Q: What does DFT-r2SCAN give for a dilute B solute on Si's site in DyRu2Si2 (space group I4/mmm) (remark: with a chemical potential of -1.92 eV for the replaced atom)?
A: The heat of solution with respect to the pure elemental solute is -0.50 eV.

Q: What does DFT-r2SCAN give for an isolated V solute atom in eta-carbide-type W$_3$Fe$_3$N (remark: it replaces W; with a chemical potential of 0.0 eV for the replaced atom)?
A: The heat of solution with respect to the pure elemental solute is -0.90 eV.